compound	symmetry	theory	result
FeCoPt₄Ni₄	No. 99	PET-OMat-S (machine-learned potential)	unit-cell volume 129.8 Å³; number of formula units Z 1; volume per atom 12.98 Å³
K2NaYCl6	R-3	GGA-PBEsol	unit-cell volume (hexagonal axes, Z = 3) 856.7 Å³; volume per atom 28.56 Å³
Cd2SSe	R3m	Stillinger-Weber (force field)	unit-cell volume (hexagonal axes) 314.8 Å³; number of atoms in the cell 12
IrAg	No. 166	GGA-PBEsol	unit-cell volume (hexagonal axes) 90.73 Å³; number of formula units Z 3; volume per atom 15.12 Å³
Li2Nb8Rh7Pt2	I4/mmm	r²SCAN	unit-cell volume 589.0 Å³; number of atoms in the cell 38; volume per atom 15.50 Å³
RuV₂O₆	No. 60	r2SCAN+U	unit-cell volume 359.6 Å³; number of atoms in the cell 36; volume per atom 9.990 Å³
Rb₂TiBr₂Cl₄	No. 139	r²SCAN	unit-cell volume 532.8 Å³; number of atoms in the cell 18
rock salt NaF	-	SCAN	unit-cell volume (Z = 4) 94.05 Å³